DFT results

HfH$_{2}$ contact on AlGaN$_{2}$(0001) by r2SCAN with HSE06 band edges (remark: this method failed its lab check) -> electron injection barrier 0.92 eV, hole injection barrier 3.26 eV